Calculated properties

formula  space group  functional  calculated E_onset − E_g [eV]  direct optical absorption onset E_onset at 10 μm⁻¹ [eV]  α at 589 nm (direct transitions only) [per μm]  maximum theoretical PV efficiency for a 0.5-micrometer-thick absorber (direct absorption only) [%]
Ba6AsN2Br3  C2/m  r2SCAN+rVV10 shifted to the HSE06 gap  0.13  2.79  0.75  18.7
BiKCs2  #194  r2SCAN+rVV10 shifted to the HSE06 gap  0.39  1.64  16  11.4
PtK2RbO2  #58  r2SCAN shifted to the HSE06 gap  0.04  4.18  0.00  9.1
GeSi2Se6  #15  r2SCAN+rVV10 shifted to the HSE06 gap  0.37  2.72  0.0064  11.8
Au2RbCs3As2  #6  r2SCAN+rVV10 shifted to the HSE06 gap  0.26  2.21  6.1  23.8
PtGe2Te2Se2  #12  r2SCAN shifted to the HSE06 gap+SOC  0.09  1.22  63  9.4
PaLi2Rb2Te4  #12  r2SCAN+rVV10 shifted to the HSE06 gap  1.04  3.57  0.00  5.5
Sr2NiH5  I4mm  r2SCAN shifted to the HSE06 gap  0.02  1.68  17  30.0